r2SCAN with HSE06 band edges predicts that an Al-on-Zr substitution in Ca2ZrO4 in No. 55 has an emission linewidth at room temperature for electron capture by the 0 charge state of 0.76 eV.
r2SCAN with HSE06 band edges gives Ge on P's site in AlSiP in P3m1 (site 1c at 2/3 1/3 0.42) an emission linewidth at room temperature for electron capture by the 0 charge state of 0.22 eV.
r2SCAN+rVV10 with HSE06 band edges predicts that an O monovacancy in C12H6Li2O4 (dilithium naphthalenedicarboxylate) in No. 14 (site 4e at 0.1 0.67 0.57) has an emission linewidth at room temperature for electron capture by the +1 charge state of 0.69 eV.
r2SCAN+rVV10 with HSE06 band edges gives Ge on Cd's site in Cd2GeSiAs4 in I-4 (site 2a at 0 0 0) an emission linewidth at room temperature for electron capture by the +2 charge state of 0.22 eV.
r2SCAN with HSE06 band edges predicts that an O monovacancy in α-monocalcium silicate in No. 15 (site 8f at 0.15 0.15 0.19) (remark: further charges may be stable) has an emission linewidth at room temperature for electron capture by the +1 charge state of 0.85 eV.
r2SCAN+rVV10 with HSE06 band edges predicts that a Cl interstitial in tetragonal bismuthyl chloride in No. 129 has an emission linewidth at room temperature for electron capture by the 0 charge state of 0.59 eV.
r2SCAN with HSE06 band edges gives a Na interstitial in Rb2Na3ReO6 in No. 12 (remark: further charges may be stable) an emission linewidth at room temperature for hole capture by the 0 charge state of 0.62 eV.
r2SCAN+rVV10 with HSE06 band edges gives a Co-on-Ga substitution in GaTeF in No. 6 (site 1b at 0.14 0.5 0.52) an emission linewidth at room temperature for electron capture by the 0 charge state of 0.39 eV.